Compound; Space group; Method; m*_h,b [m_e]; Hole effective mass m_h* at 3° from [100] [m_e]; Effective mass of holes at 3° to the ab-plane normal [m_e]
Rb3Dy2BiTe6; C2/m; r²SCAN+rVV10; 1.3; 1.4; 5.2